DFT results

formula; space group; system; theory; remark; cleavage energy Ecl [J/m²]
Zr2SSe3; Pmn21, no. 31; two-dimensional crystal, 4-layer slab; HSE06+D3; -; 0.25
GaSF; P3m1, no. 156; two-dimensional crystal, 1-layer slab; SevenNet-l3i5+D3(BJ) (machine-learned potential); -; 0.36
ReWS2Se2; Cm, no. 8; two-dimensional crystal, 2-layer slab; DFT (LDA); -; 0.23
MgCaSbI; R-3m, no. 166; two-dimensional crystal, 1-layer slab; MACE-MPA-0+D3(BJ) (machine-learned potential); -; 0.17
Ga3InSe3S; Pm, no. 6; two-dimensional crystal, 1-layer slab; r2SCAN+D3(BJ); -; 0.29
AsSBr; P21/m, no. 11; two-dimensional crystal, 2-layer slab; rVV10; -; 0.32
ZrSe2; P-6m2; sheet, 1 layer; r2SCAN+D3(BJ); -; 0.64
α-titanium(III) chloride; -; two-dimensional crystal, 1-layer slab; rev-vdW-DF2; -; 0.23
titanium(IV) sulfide (TiS2); P63mc, no. 186; two-dimensional crystal, 5-layer slab; HSE06+D3; -; 0.29
arsenic selenide (As2Se3); C2/m, no. 12; two-dimensional crystal, 2-layer slab; rev-vdW-DF2; -; 0.41
ScSbSe3; R3m; sheet, 1 layer; rVV10; -; 0.45
ZnPbSeTe; P3m1, no. 156; two-dimensional crystal, 1-layer slab; r2SCAN+D3(BJ); -; 0.34
MoTaS4; Pmma, no. 51; two-dimensional crystal, 3-layer slab; rVV10; -; 0.50
V3S2; I4/mmm, no. 139; two-dimensional crystal, 2-layer slab; rVV10; -; 0.57
1T-NbTe2; P-3m1; sheet, 2 layers; rVV10; -; 0.49
Ta3Te2; I4/mmm, no. 139; two-dimensional crystal, 1-layer slab; r2SCAN+D3(BJ); -; 0.65
TiHfTe4; P2/m, no. 10; two-dimensional crystal, 2-layer slab; rVV10; -; 0.47
SnTi2NbS8; C2, no. 5; two-dimensional crystal, 2-layer slab; rVV10; -; 0.39
Bi2Sb2S3Te3; Pm, no. 6; two-dimensional crystal, 2-layer slab; r2SCAN+D3(BJ)+SOC; -; 0.29
cobalt(II) telluride (CoTe); P4/nmm, no. 129; two-dimensional crystal, 3-layer slab; rVV10; -; 0.65
InSbS2Se; P21/m; sheet, 1 layer; r2SCAN+D3(BJ); -; 0.45
CoPt3Se8; R-3m; sheet, 2 layers; r2SCAN+rVV10; -; 0.44
kermesite (antimony oxysulfide); -; two-dimensional crystal, 2-layer slab; SevenNet-0+D3(BJ) (machine-learned potential); doubtful; 0.49
cadmium(II) iodide (CdI2); P-3m1, no. 164; two-dimensional crystal, 4-layer slab; HSE06+D3; -; 0.14
Sn2NbS6; C2/m, no. 12; two-dimensional crystal, 2-layer slab; rVV10; -; 0.37
TlF; Pbcm; sheet, 1 layer; rev-vdW-DF2; -; 0.23
Sn2ZrS6; P-31m, no. 162; two-dimensional crystal, 3-layer slab; PET-OMAD-S+D3(BJ) (machine-learned potential); -; 0.54
Mo2SSe2Te; C2/m, no. 12; two-dimensional crystal, 1-layer slab; PET-MAD-S 1.6+D3(BJ) (machine-learned potential); -; 0.42
Mo2Sn2S5Se3; Cm, no. 8; two-dimensional crystal, 1-layer slab; rVV10; -; 0.42
MoWS4; Cm, no. 8; two-dimensional crystal, 2-layer slab; PET-OMat-S+D3(BJ) (machine-learned potential); -; 0.51
InGeTe3; R-3, no. 148; two-dimensional crystal, 2-layer slab; r2SCAN+D3(BJ); -; 0.29
Hf2TiSnS8; C2/m; sheet, 1 layer; optB88-vdW; -; 0.40